Simulation summary

GGA-PBE gives Na2Zn (I4/mcm) a unit cell volume (Z = 4) of 328.9 Å³.
GGA-PBEsol predicts that Ge$_{3}$Si$_{7}$C$_{2}$ (#8) has a volume of the unit cell (24 atoms) of 404.0 Å³ and a volume per atom of 16.84 Å³.
GGA-PBEsol gives Bi$_{2}$Ca (#63) a unit cell volume of 357.8 Å³, a number of formula units Z of 4 and a volume per atom of 29.81 Å³.
GGA-PBE gives Hg$_{2}$SSe (#156) a cell volume (4 atoms) of 115.9 Å³.
GGA-PBEsol gives rammelsbergite (NiAs$_{2}$) (#58) a volume of the unit cell of 96.35 Å³, a number of atoms in the cell of 6 and a volume per atom of 16.06 Å³.
GGA-PBEsol predicts that CSi$_{3}$ (#156) has a unit cell volume (Z = 1) of 57.73 Å³ and a volume per atom of 14.43 Å³.
r²SCAN predicts that AlGa$_{2}$Ti (#139) has a unit cell volume (Z = 2) of 122.6 Å³.
GGA-PBEsol predicts that Bi$_{2}$ZnBa$_{2}$ (#72) has a unit cell volume (Z = 4) of 731.6 Å³ and a volume per atom of 36.58 Å³.
HSE predicts that GaCuPtMg (#216) has a unit cell volume of 234.6 Å³ and a number of atoms in the cell of 16.
LDA predicts that In$_{8}$Pd$_{3}$Ni (#221) has a volume of the conventional unit cell (12 atoms) of 242.9 Å³.
MACE-MPA-0 (machine-learned potential) gives TaLaO$_{4}$ (#36) a volume of the conventional unit cell of 337.7 Å³ and a number of atoms in the cell of 24.
HSE06+D3 predicts that Cs8PbSn3Te12 (P1) has a conventional cell volume of 1044 Å³ and a number of atoms in the cell of 24.